{"formula": "trigonal HgCd3S3Te", "sg": "P3m1, No. 156", "xc": "DFT-r2SCAN", "cell volume V (8 atoms) [Å³]": 223.3}
{"formula": "rhombohedral LiNiFeO3", "sg": "R3m, No. 160", "xc": "DFT-r2SCAN", "volume of the unit cell (hexagonal axes) [Å³]": 171.7, "number of atoms in the cell": 18, "volume per atom [Å³]": 9.540}
{"formula": "hexagonal Lu3CuSiS7", "sg": "P6_3, No. 173", "xc": "DFT-PBEsol", "unit cell volume (24 atoms) [Å³]": 444.7}
{"formula": "chalcopyrite CuGaSe2", "sg": "I-42d", "xc": "PBE0", "unit cell volume (16 atoms) [Å³]": 353.7}
{"formula": "blue gold (AuIn2)", "xc": "DFT-PBEsol", "unit cell volume [Å³]": 279.8, "number of formula units Z": 4}
{"formula": "monoclinic Lu4Co2Sn5", "sg": "C2/m, No. 12", "xc": "DFT-PBEsol", "unit cell volume (22 atoms) [Å³]": 473.8, "volume per atom [Å³]": 21.54}
{"formula": "CuCr2O4", "sg": "P21/c", "xc": "PBE+U", "volume of the conventional unit cell (14 atoms) [Å³]": 141.8}
{"formula": "hexagonal TaB4", "sg": "P6_3/mmc, No. 194", "xc": "DFT (LDA)", "unit-cell volume [Å³]": 84.89, "number of atoms in the cell": 10}